{"formula": "Na2Ag2NiCl6", "sg": "C2/m, #12", "xc": "r2SCAN+U+rVV10", "DOS effective mass md* of the conduction band [m₀]": 18, "effective density of states in the conduction band at room temperature [cm^-3]": 1.8e+21, "energy difference from the first conduction band to the next with the same spin [eV]": 0.09, "hole effective mass [m₀]": 3.5, "hole density-of-states effective mass [m₀]": 6.2, "NV (300 K) [cm^-3]": 3.9e+20}